Simulation summary

When AlB₂CrO₆ [R3̄, #148] (temperature: 300, mass of: Al, mass: 58.9) is calculated with Boltzmann equation in r²SCAN+U, with Al's mass set to 58.9, the mean fractional linewidth ⟨Γ/ω⟩ at T = 300 K from the phonon BTE (r2SCAN+U, one element assigned a different mass) is 0.65 %, the κC/(κP + κC) at T = 300 K (phonon BTE, r2SCAN+U, mass substitution on one element) is 0.94 %, the ratio of four-phonon to total scattering for heat-transporting modes at T = 300 K in an r2SCAN+U BTE calculation with the mass of one atomic species altered is 2.2 % and the mean free path above which phonons carry half of the heat at 300 K (Boltzmann transport equation, r²SCAN+U, altered mass for one element) is 74.9 nm. We ran Boltzmann equation in r²SCAN+U, with I's mass set to 300 on B₇INi₃O₁₃ [R3c, #161] (temperature: 300, mass of: I, mass: 300.0) and found that its mean fractional linewidth ⟨Γ/ω⟩ at T = 300 K from the phonon BTE (r2SCAN+U, one element assigned a different mass) is 1.08 %, its κC/(κP + κC) at T = 300 K (phonon BTE, r2SCAN+U, mass substitution on one element) is 13.54 %, its ratio of four-phonon to total scattering for heat-transporting modes at T = 300 K in an r2SCAN+U BTE calculation with the mass of one atomic species altered is 5.5 % and its mean free path above which phonons carry half of the heat at 300 K (Boltzmann transport equation, r²SCAN+U, altered mass for one element) is 13.4 nm.